Calculated properties

Task: estimate the r2SCAN result for LiBaCl$_{3}$ in Pm$\bar{3}$m.
Answer: unit cell volume (5 atoms) 116.0 Å³

Q: What does WC give for WGe$_{2}$ in I4/mmm?
A: The unit cell volume is 90.18 Å³ and the number of formula units Z is 2.